First-principles data

| compound | space group | theory | volume [Å³ per atom] |
|---|---|---|---|
| ScCoSn | Cmcm | r²SCAN | 17.9 |
| Ce2ONCl | P3m1 | r²SCAN | 20.1 |